Formula	Space group	Functional	Result
TiSiO4	Cmmm, no. 65	SevenNet-0+D3(BJ) (machine-learned potential)	volume of the unit cell 109.9 Å³; number of formula units Z 2
Li2CeN2	P-3m1, no. 164	r2SCANh	unit cell volume 59.60 Å³; number of atoms in the cell 5; volume per atom 11.92 Å³
NbV4Si3	I4/mcm, no. 140	r²SCAN	volume of the conventional unit cell 434.8 Å³; number of atoms in the cell 32
HfPd4Au	F-43m	BLYP	conventional cell volume 425.4 Å³; number of formula units Z 4; volume per atom 17.72 Å³
Ag2Hg2SiTeS4	P21	r²SCAN	volume of the conventional unit cell (Z = 2) 491.8 Å³
Rb2MoCl4Br2	I4/mmm	AM05	volume of the conventional unit cell 557.5 Å³; number of formula units Z 2
KNa2ScCl6	R3, no. 146	r2SCAN+rVV10	volume of the conventional unit cell (hexagonal axes) 782.4 Å³; number of atoms in the cell 30; volume per atom 26.08 Å³
C15 ZrCr2	Fd-3m	PET-OMat-S (machine-learned potential)	unit cell volume 362.4 Å³; number of formula units Z 8
AlYO3	P21/m, no. 11	B3LYP	cell volume (Z = 2) 149.8 Å³
TbMn9Si4	I4/mcm, no. 140	PBE	unit-cell volume 711.2 Å³; number of atoms in the cell 56
LiAgZnBr4	I-4, no. 82	TM	conventional cell volume 378.0 Å³; number of atoms in the cell 14
KRbNaInF6	F-43m, no. 216	TM	unit cell volume 630.1 Å³; number of atoms in the cell 40
FePt2Ni	P2/m, no. 10	SevenNet-l3i5 (machine-learned potential)	unit cell volume (Z = 1) 55.30 Å³; volume per atom 13.82 Å³
ScCo2H	C2/m	r²SCAN	conventional cell volume 176.0 Å³; number of atoms in the cell 16; volume per atom 11.00 Å³
CaBi2ZrO6	R3, no. 146	r²SCAN	volume of the unit cell (hexagonal axes) 453.0 Å³; number of atoms in the cell 30
BaPb3O4	Cmmm, no. 65	mBEEF	cell volume V (16 atoms) 300.4 Å³; volume per atom 18.78 Å³
SrHgAs	P-6m2	PBEsol	unit cell volume (Z = 1) 79.69 Å³
Pb2TeCl2	P-3m1	LDA	cell volume (5 atoms) 145.5 Å³; volume per atom 29.11 Å³
CaZn2Ga2	I4/mmm, no. 139	r²SCAN	unit-cell volume 188.1 Å³; number of formula units Z 2
CsAgAu2Se2	C2/c, no. 15	SevenNet-l3i5 (machine-learned potential)	cell volume V (Z = 4) 849.2 Å³
CaZn2GeSi	I-4m2, no. 119	r2SCAN+SOC	unit-cell volume 186.3 Å³; number of atoms in the cell 10
Bi3AlO6	Cmc21, no. 36	r2SCANh	unit cell volume (40 atoms) 606.0 Å³; volume per atom 15.15 Å³
rhombohedral CdTiO3	-	PBEsol	cell volume (hexagonal axes) 352.5 Å³; number of atoms in the cell 30
K2CeHgS4	P2/m, no. 10	r2SCAN+rVV10	unit cell volume (8 atoms) 207.2 Å³
hcp Co	P63/mmc	PBEsol	cell volume 20.74 Å³; number of atoms in the cell 2
CrAg	P4/nmm	r²SCAN	volume of the unit cell (48 atoms) 732.0 Å³
MnNi5CuAl	Immm	r²SCAN	cell volume V (16 atoms) 178.9 Å³
Cs2PuI5Cl	Cm, no. 8	r2SCAN+U	unit-cell volume (Z = 2) 837.4 Å³
Ag16Cu8IrO4(PO4)7	P1, no. 1	r²SCAN	volume of the conventional unit cell (Z = 1) 819.8 Å³; volume per atom 12.81 Å³
MgCoH3	Pm-3m	r²SCAN	volume of the unit cell (Z = 1) 36.00 Å³; volume per atom 7.200 Å³
W2CoPtNi2	P4mm, no. 99	r²SCAN	cell volume (6 atoms) 78.90 Å³
ordered Mg0.5Cd0.5Al1.5In0.5S4	R3m, no. 160	r²SCAN	volume of the unit cell (hexagonal axes, 42 atoms) 841.9 Å³